Computed values

r²SCAN+rVV10 run on P63mc MoN(10-10) on P-3m1 CaMg2Bi2(0001) finished: minimum atom–atom distance between film and substrate = 2.03 angstrom
r²SCAN+rVV10 run on L12 VIr3(111) deposited on hexagonal BaAgSb(0001) finished: minimum atom–atom distance between film and substrate = 3.18 angstrom, dipole potential step across the interface = 3.72 eV
r²SCAN+rVV10 run on cubic CoSi(100) deposited on SiO2(001) (P41212) finished: minimum atom–atom distance between film and substrate = 1.67 angstrom
r²SCAN+rVV10 run on Pm-3m LaPb3(111) on P63/mmc InGaO3(0001) finished: minimum atom–atom distance between film and substrate = 2.40 angstrom, dipole potential step across the interface = -0.47 eV
r²SCAN+rVV10 run on tetragonal FePt(001) deposited on orthorhombic MoO3(100) finished: minimum atom–atom distance between film and substrate = 1.97 angstrom, dipole potential step across the interface = -2.08 eV
r²SCAN+rVV10 run on α-Ta(100) deposited on cubic Mg3NF3(100) finished: minimum atom–atom distance between film and substrate = 2.04 angstrom, dipole potential step across the interface = 1.84 eV
r²SCAN+rVV10 run on hexagonal PtSb(10-11) deposited on rock-salt MgO(100), lattice match 2 finished: minimum atom–atom distance between film and substrate = 2.25 angstrom, dipole potential step across the interface = 1.35 eV
r²SCAN+rVV10 run on tetragonal FePt(001) deposited on cubic C(100) finished: minimum atom–atom distance between film and substrate = 1.92 angstrom
r²SCAN+rVV10 run on cubic ScB12(100) deposited on hexagonal AuSn(0001) finished: minimum atom–atom distance between film and substrate = 2.07 angstrom, CPD = 0.50 eV
r²SCAN+rVV10 run on I4/mcm TiSb2(101) on Im-3 CoSb3(110) finished: minimum atom–atom distance between film and substrate = 2.25 angstrom
r²SCAN+rVV10 run on cubic AuZn(110) deposited on cubic CdSe(110) finished: minimum atom–atom distance between film and substrate = 2.48 angstrom, dipole potential step across the interface = -0.04 eV
r²SCAN+rVV10 run on P-3m1 Ag2F(01-11) on I-42d CuGaTe2(110) finished: minimum atom–atom distance between film and substrate = 1.92 angstrom, dipole potential step across the interface = 0.335 eV
r²SCAN+rVV10 run on P6/mmm NbB2(11-20) on I4mm BaSrTi2O6(110) [perovskite (100)] finished: minimum atom–atom distance between film and substrate = 1.99 angstrom, dipole potential step across the interface = 0.61 eV
r²SCAN+rVV10 run on cubic Ca(111) deposited on trigonal La2O2S(0001), lattice match 2 finished: minimum atom–atom distance between film and substrate = 2.28 angstrom, dipole potential step across the interface = 1.14 eV
r²SCAN+rVV10 run on Cmcm Nb2B3(010) on R-3m RbHoS2(11-20) finished: minimum atom–atom distance between film and substrate = 2.49 angstrom, dipole potential step across the interface = 1.42 eV
r²SCAN+rVV10 run on SiO2(101) (I-42d) deposited on TiSi2-type RuAl2(111) finished: minimum atom–atom distance between film and substrate = 1.88 angstrom, dipole potential step across the interface = -0.806 eV
r²SCAN+rVV10 run on trigonal SiO2(10-10) deposited on monoclinic TaON(100) finished: minimum atom–atom distance between film and substrate = 1.64 angstrom
r²SCAN+rVV10 run on face-centered cubic Ag(100) deposited on brownmillerite Ba2In2O5(100) finished: minimum atom–atom distance between film and substrate = 2.06 angstrom, dipole potential step across the interface = -0.378 eV
r²SCAN+rVV10 run on L12 NbIr3(110) deposited on cubic MgTe2(110) finished: minimum atom–atom distance between film and substrate = 2.56 angstrom, dipole potential step across the interface = -0.0194 eV
r²SCAN+rVV10 run on tetragonal MnIr(112) deposited on monoclinic Lu2WO6(001) finished: minimum atom–atom distance between film and substrate = 1.82 angstrom, dipole potential step across the interface = -0.951 eV
r²SCAN+rVV10 run on Pnma IrGe(001) on Pca21 ZrO2(100) finished: minimum atom–atom distance between film and substrate = 1.88 angstrom, dipole potential step across the interface = 0.206 eV
r²SCAN+rVV10 run on rhombohedral Bi(01-12) deposited on cubic Ag2O(110) finished: minimum atom–atom distance between film and substrate = 2.37 angstrom, dipole potential step across the interface = -0.22 eV
r²SCAN+rVV10 run on Fm-3m Al(110) on C2/c Y2SiO5(10-1) finished: minimum atom–atom distance between film and substrate = 1.85 angstrom, dipole potential step across the interface = 1.04 eV
r²SCAN+rVV10 run on hexagonal Sc5Ge3(10-10) deposited on spinel Co3O4(110) finished: minimum atom–atom distance between film and substrate = 1.98 angstrom, dipole potential step across the interface = -2.04 eV